Computed values

BaPtCl6 in C2/c by r²SCAN+rVV10 => cell volume 858.2 Å³, number of formula units Z 4, volume per atom 26.82 Å³